Computed values

We ran r²SCAN+rVV10 on Be₃(SH)₂Se₂ (Fdd2) and found that its E_form is -0.72 eV/atom.

When ordered AlAs₀.₈Sb₀.₂ (I4̄) is calculated with SCAN (remark: doubtful: it includes the strain energy of another functional's geometry), the E_form is -0.51 eV/atom.

We ran PBEsol on the Fe-Co-Al compound Fe₃CoAl₄ (P4/mmm) and found that its E_form is -0.41 eV/atom.

When potassium praseodymium promethium selenide (K₃Pr₂PmSe₆) (C2/m) is calculated with r²SCAN+rVV10, the E_form is -2.03 eV/atom.